Y4InAsTe2 (P2/m)
functional: r2SCAN+rVV10
V$_{zz}$(In): 11.5 ×10²¹ V/m²
EFG asymmetry parameter η at the In site: 0.19
absolute value of the nuclear quadrupole coupling constant of indium: 215 MHz
highest zero-field quadrupole resonance frequency of the In nuclei: 35.7 MHz
V$_{zz}$(As): 2.01 ×10²¹ V/m²
EFG asymmetry parameter η at the As site: 0.12

SnAgNaCl$_4$ (Imma)
functional: r2SCAN+rVV10
V$_{zz}$(Sn): -3.69 ×10²¹ V/m²
EFG asymmetry parameter η at the Sn site: 0.69